tetragonal V14MoRh (P4/mmm) by r2SCAN (remark: metallic, and in good metals electrons carry most of the heat) => longitudinal sound velocity v_L 6.00 km/s, speed of sound (transverse waves) 2.53 km/s, average speed of sound 2.86 km/s, T_Debye 359 K, glass limit of κ_lat 1.1 W m⁻¹ K⁻¹
orthorhombic Ta6W5Mn (Immm) by r2SCAN (remark: metallic, and in good metals electrons carry most of the heat) => longitudinal sound velocity v_L 4.10 km/s, speed of sound (transverse waves) 2.28 km/s, average speed of sound 2.54 km/s, T_Debye 296 K, glass limit of κ_lat 0.74 W m⁻¹ K⁻¹
monoclinic La6IrSe5 (C2/m) by r²SCAN+rVV10 (remark: metallic, and in good metals electrons carry most of the heat) => longitudinal sound velocity v_L 3.91 km/s, speed of sound (transverse waves) 2.09 km/s, average speed of sound 2.34 km/s, T_Debye 228 K, glass limit of κ_lat 0.49 W m⁻¹ K⁻¹
monoclinic BaPd2Bi2 (P21/m) by r²SCAN+rVV10 (remark: metallic, and in good metals electrons carry most of the heat) => longitudinal sound velocity v_L 3.18 km/s, speed of sound (transverse waves) 1.44 km/s, average speed of sound 1.62 km/s, T_Debye 163 K, glass limit of κ_lat 0.38 W m⁻¹ K⁻¹